DFT results

Calculations on KCl with GGA-PBE yield an effective mass of electrons of 0.45 m_0. In the lab, it shows an electron mass of 0.922 m_e (polaron mass, cyclotron resonance).

With r2SCAN+rVV10, we obtain for Na$_2$PbF$_6$ (space group Immm, orthorhombic) an effective mass of electrons of 0.82 m_0.

Calculations on delafossite CuInO$_2$ with GGA-PBE (remark: doubtful: the gap is so narrow that the bands may be inverted) yield an effective mass of electrons of 0.49 m_0.

With TASK, we obtain for BeTe (space group F-43m) (+0.5% uniaxial strain along [111]) an effective mass of electrons of 0.35 m_0.

With PBE+SOC, we obtain for a sheet of PbS an effective mass of electrons of 0.16 m_0.

Calculations on Ruddlesden-Popper Sr$_2$TiO$_4$ (biaxial ε$_∥$ = -2%, (001) plane) with GGA-PBEsol (remark: doubtful) yield an effective mass of electrons of 0.56 m_0.

Calculations on NaAlS2 (space group R-3m) with r²SCAN yield an effective mass of electrons of 0.43 m_0.

With GGA-PBE, we obtain for MgGeN2 (space group R-3m) an effective mass of electrons of 0.40 m_0.